We ran r²SCAN on Co1 S3 Sb1 (space group R3̄, #148) and found that its unit cell volume (hexagonal axes) is 645.3 Å³ and its number of atoms in the cell is 30.
When Ta1 V5 W2 (space group I4/mmm, #139) is calculated with r2SCAN+SOC, the unit cell volume is 231.5 Å³, the number of formula units Z is 2 and the volume per atom is 14.47 Å³.
When Ag1 Pd2 Sn2 (space group P3̄m1, #164) is calculated with WC, the cell volume V is 98.29 Å³, the number of atoms in the cell is 5 and the volume per atom is 19.66 Å³.
We ran GGA-PBEsol on Ag1 Si3 Sr1 (space group I4mm, #107) and found that its cell volume (Z = 2) is 192.2 Å³ and its volume per atom is 19.22 Å³.